Simulation summary

compound  space group  method  remark  result  observed
MnFeS2  P-4m2  r2SCAN+U+rVV10 and HSE06  -  clamped-ion dielectric permittivity ε(∞) 6.45; ε0 − ε∞ 3.74; index of refraction 2.54; birefringence δ 0.343; reflectance in the transparent region below the gap 0.189; clamped-ion polarisability 12.0 Å³ per formula unit  -
O3-NiO2  -  r2SCAN+U and r2SCAN+U+rVV10  -  clamped-ion dielectric permittivity ε(∞) 9.44; ε0 − ε∞ 2.85; index of refraction 3.07; birefringence δ 1.515; reflectance in the transparent region below the gap 0.259; clamped-ion polarisability 5.13 Å³ per formula unit  -
rhombohedral CsGeBr3  -  r2SCAN and r2SCAN+rVV10  -  clamped-ion dielectric permittivity ε(∞) 5.07; ε0 − ε∞ 8.73; index of refraction 2.25; birefringence δ 0.026; reflectance in the transparent region below the gap 0.148; clamped-ion polarisability 23.9 Å³ per formula unit  -
trirutile CoTa2O6  -  r2SCAN+U and HSE06  -  clamped-ion dielectric permittivity ε(∞) 4.81; ε0 − ε∞ 25.8; index of refraction 2.19; birefringence δ 0.080; reflectance in the transparent region below the gap 0.140; clamped-ion polarisability 13.8 Å³ per formula unit  -
C12H16F6N2O4V2  P-1  HSE06  -  clamped-ion dielectric permittivity ε(∞) 2.82; index of refraction 1.68; birefringence δ 0.392; reflectance in the transparent region below the gap 0.064; clamped-ion polarisability 34.7 Å³ per formula unit  -
3C-GaP  -  PBE  -  clamped-ion dielectric permittivity ε(∞) 10.6  electronic permittivity 9.08
CaLa2O4  Pnma  r2SCAN  has imaginary modes  clamped-ion dielectric permittivity ε(∞) 4.25; index of refraction 2.06; birefringence δ 0.068; reflectance in the transparent region below the gap 0.120; clamped-ion polarisability 13.8 Å³ per formula unit; maximum polar LO phonon wavenumber 572 cm⁻¹  -
Bi3AsS3  P21/m  r2SCAN and r2SCAN+rVV10  has imaginary modes  clamped-ion dielectric permittivity ε(∞) 24.1; index of refraction 4.91; birefringence δ 1.848; reflectance in the transparent region below the gap 0.438; clamped-ion polarisability 40.1 Å³ per formula unit; maximum polar LO phonon wavenumber 301 cm⁻¹  -
α-AgGaO2  R-3m  r2SCAN  -  clamped-ion dielectric permittivity ε(∞) 5.57; ε0 − ε∞ 5.07; index of refraction 2.36; birefringence δ 0.098; reflectance in the transparent region below the gap 0.164; clamped-ion polarisability 6.90 Å³ per formula unit  -
Bi4MgO8  P-1  r2SCAN  -  clamped-ion dielectric permittivity ε(∞) 6.47; ε0 − ε∞ 40.1; index of refraction 2.54; birefringence δ 0.225; reflectance in the transparent region below the gap 0.190; clamped-ion polarisability 30.5 Å³ per formula unit  -
AsSO5  P-1  r2SCAN  has imaginary modes  clamped-ion dielectric permittivity ε(∞) 3.99; index of refraction 2.00; birefringence δ 0.341; reflectance in the transparent region below the gap 0.111; clamped-ion polarisability 10.2 Å³ per formula unit; maximum polar LO phonon wavenumber 1256 cm⁻¹  -
Mg2AlCr3S8  R-3m  r2SCAN and HSE06  -  clamped-ion dielectric permittivity ε(∞) 6.18; ε0 − ε∞ 3.53; index of refraction 2.49; birefringence δ 0.117; reflectance in the transparent region below the gap 0.182; clamped-ion polarisability 39.8 Å³ per formula unit  -
Al7BN8  Cm  HSE06  -  clamped-ion dielectric permittivity ε(∞) 4.27; index of refraction 2.07; birefringence δ 0.035; reflectance in the transparent region below the gap 0.121; clamped-ion polarisability 19.5 Å³ per formula unit  -
Ba5P4  Cmce  r2SCAN and r2SCAN+rVV10  -  clamped-ion dielectric permittivity ε(∞) 8.30; ε0 − ε∞ 14.2; index of refraction 2.88; birefringence δ 0.051; reflectance in the transparent region below the gap 0.235; clamped-ion polarisability 49.2 Å³ per formula unit  -
La2ZnRhO6  P21/c  HSE06  -  clamped-ion dielectric permittivity ε(∞) 5.68; index of refraction 2.38; birefringence δ 0.080; reflectance in the transparent region below the gap 0.167; clamped-ion polarisability 18.1 Å³ per formula unit  -
RbTbS2  R-3m  r2SCAN and r2SCAN+rVV10  -  clamped-ion dielectric permittivity ε(∞) 4.52; ε0 − ε∞ 6.66; index of refraction 2.13; birefringence δ 0.224; reflectance in the transparent region below the gap 0.130; clamped-ion polarisability 14.0 Å³ per formula unit  -
Rb2FeI4  P21  HSE06  -  clamped-ion dielectric permittivity ε(∞) 3.24; index of refraction 1.80; birefringence δ 0.015; reflectance in the transparent region below the gap 0.082; clamped-ion polarisability 30.7 Å³ per formula unit  -
güggenite (Cu2MgO3)  -  PBEsol+U  -  clamped-ion dielectric permittivity ε(∞) 7.45; ε0 − ε∞ 6.64; index of refraction 2.73; birefringence δ 1.143; reflectance in the transparent region below the gap 0.215; clamped-ion polarisability 9.66 Å³ per formula unit  -
C13H14Cl2CoN2  Imm2  r2SCAN+rVV10 and HSE06  -  clamped-ion dielectric permittivity ε(∞) 3.04; ε0 − ε∞ 0.79; index of refraction 1.74; birefringence δ 0.168; reflectance in the transparent region below the gap 0.073; clamped-ion polarisability 30.1 Å³ per formula unit  -
Sr2YCu2GaO7  Ima2  HSE06  -  clamped-ion dielectric permittivity ε(∞) 4.12; index of refraction 2.03; birefringence δ 0.144; reflectance in the transparent region below the gap 0.116; clamped-ion polarisability 20.4 Å³ per formula unit  -
HgCdS2  Pmn21  r2SCAN and r2SCAN+rVV10  -  clamped-ion dielectric permittivity ε(∞) 7.10; ε0 − ε∞ 6.28; index of refraction 2.66; birefringence δ 0.046; reflectance in the transparent region below the gap 0.206; clamped-ion polarisability 16.2 Å³ per formula unit  -
KNaTeO3·3H2O  P31c  HSE06  -  clamped-ion dielectric permittivity ε(∞) 2.54; index of refraction 1.59; birefringence δ 0.043; reflectance in the transparent region below the gap 0.052; clamped-ion polarisability 13.2 Å³ per formula unit  -
RhPS  P213  r2SCAN  -  clamped-ion dielectric permittivity ε(∞) 15.6; ε0 − ε∞ 2.67; index of refraction 3.96; birefringence δ 0.000; reflectance in the transparent region below the gap 0.356; clamped-ion polarisability 9.00 Å³ per formula unit  -
Sr3(BO3)P  P63/mmc  HSE06  -  clamped-ion dielectric permittivity ε(∞) 4.29; index of refraction 2.07; birefringence δ 0.091; reflectance in the transparent region below the gap 0.122; clamped-ion polarisability 19.1 Å³ per formula unit  -
Na2BeGeO4  P21/c  HSE06  -  clamped-ion dielectric permittivity ε(∞) 2.62; index of refraction 1.62; birefringence δ 0.012; reflectance in the transparent region below the gap 0.056; clamped-ion polarisability 7.63 Å³ per formula unit  -
LaMg2TaN4  Pmn21  HSE06  -  clamped-ion dielectric permittivity ε(∞) 5.16; index of refraction 2.27; birefringence δ 0.122; reflectance in the transparent region below the gap 0.151; clamped-ion polarisability 16.7 Å³ per formula unit  -
TaNbO5  Pnma  r2SCAN  has imaginary modes  clamped-ion dielectric permittivity ε(∞) 4.04; index of refraction 2.01; birefringence δ 0.035; reflectance in the transparent region below the gap 0.112; clamped-ion polarisability 15.0 Å³ per formula unit; maximum polar LO phonon wavenumber 1023 cm⁻¹  -
M′-SmTaO4  -  r2SCAN  -  clamped-ion dielectric permittivity ε(∞) 4.33; ε0 − ε∞ 10.8; index of refraction 2.08; birefringence δ 0.105; reflectance in the transparent region below the gap 0.123; clamped-ion polarisability 9.67 Å³ per formula unit  -
Cu2MgO4  R3m  HSE06  -  clamped-ion dielectric permittivity ε(∞) 11.0; index of refraction 3.31; birefringence δ 0.311; reflectance in the transparent region below the gap 0.288; clamped-ion polarisability 13.0 Å³ per formula unit  -
HgICl2  P-1  r2SCAN+rVV10 shifted to the HSE06 gap  -  clamped-ion dielectric permittivity ε(∞) 15.8; Δn(λ → ∞) 4.632; optical anisotropy Δn (589 nm) 2.058; optical absorption edge at 1 μm⁻¹ (direct transitions only) 0.70 eV; calculated offset of the absorption onset above the band gap 0.03 eV  -
BiCo2BP2O10  P21/m  HSE06  -  clamped-ion dielectric permittivity ε(∞) 3.41; index of refraction 1.85; birefringence δ 0.052; reflectance in the transparent region below the gap 0.088; clamped-ion polarisability 18.6 Å³ per formula unit  -
Ba2AsF7  C2/c  HSE06  -  clamped-ion dielectric permittivity ε(∞) 2.39; index of refraction 1.55; birefringence δ 0.051; reflectance in the transparent region below the gap 0.046; clamped-ion polarisability 12.7 Å³ per formula unit  -